Computed values

At the r2SCAN meta-GGA level, CuAl3Sb2Te2 [P-4m2] shows a volume per atom of 28.4 A^3/atom.

According to HSE06 hybrid DFT, Ru in an interstitial position in glassy indium-gallium-zinc-oxygen (14.3 at.% In, 14.3 at.% Ga, 14.3 at.% Zn and 57.1 at.% O) (mean across sites) (remark: this method missed its lab check; a learned potential made the glass) has a vertical transition level (+2 → +3) relative to the valence band maximum of 0.89 eV, a vertical (Franck–Condon) +2 → +3 transition level below the CBM of 1.80 eV, a vertical transition level (+1 → +2) relative to the valence band maximum of 1.45 eV and a vertical (Franck–Condon) +1 → +2 transition level below the CBM of 1.30 eV.

At the r2SCAN with HSE06 band edges level, N incorporated on the O sublattice in SrSc2O4 (strontium scandate) [Pnma] (Wyckoff 4c, x = 0.29, y = 0.25, z = 0.84) shows an E_ZPL (electron capture, initial charge 0) of 3.25 eV.

At the r2SCAN+rVV10 level, TlSO2Cl [P21] shows a splitting of the top two valence bands of 0.00 eV.

According to r2SCAN meta-GGA, Gd3ReO7 [Cmcm] (remark: has imaginary modes; without LO-TO splitting) has a highest phonon wavenumber at q = 0 (without LO–TO splitting) of 811 cm^-1.

According to r2SCAN with HSE06 band edges, Mg incorporated on the Al sublattice in GaAlO3 [Pna21] (on the 4a site, fractional coordinates 0.19, 0.16, 0.41) (remark: further charges may be stable) has a number of unpaired electrons (q = 0) of 1 and a number of unpaired electrons (q = -1) of 0.00.

At the r2SCAN meta-GGA level, Zr5Pb3Si [P63/mcm] shows a rate of change of the top mode's frequency with pressure of 3.3 cm-1/GPa, a Grüneisen parameter of the highest-frequency mode of 1.00, a minimum phonon Gruneisen parameter with a low-frequency cutoff of 50 cm-1 of 0.5 and an elastic bulk modulus of 108 GPa.

According to r2SCAN meta-GGA, Ca5Mg4Ag [P4/mmm] has a resistivity × MFP, worst axis of 14.3 ×10⁻¹⁶ Ω m².

According to r2SCAN meta-GGA, a (101) slab of LaCuOS (lanthanum copper oxysulfide) [P4/nmm] (top layer La, then CuO) has an outward shift δz of outer La atoms with respect to mid-slab of -0.08 Å.

According to PBEsol on HSE06 bands + SOC, hole transport in GaAl3Sb4 [P-43m] has a multivalley density of states effective mass (300 K) of 0.56 mₑ, an effective DOS at 300 K of 1.0 ×10¹⁹ per cm³, a modeled Seebeck coefficient at a carrier concentration of 1 × 10¹⁸ cm⁻³ and 300 K of 370 μV/K, a PF_max (model, 300 K) of 26 μW/(cm K²), an electronic contribution to the dielectric constant of 11.4 and a static dielectric constant of 12.7.

At the rVV10 level, SnCdTe2 [P3m1] (+3% biaxial strain parallel to (0001), zero out-of-plane strain) shows a frequency of the lowest Γ-point optical mode (negative values denote imaginary frequencies) of 14.36 cm^-1.

According to r2SCAN meta-GGA, Ti10PdSb5 [I422] has a 400–700 nm absorption cross section per volume of a sphere in water in the small-particle limit of 16 μm²/μm³ and a 700–1350 nm absorption cross section per volume of a sphere in water in the small-particle limit of 6.0 μm²/μm³.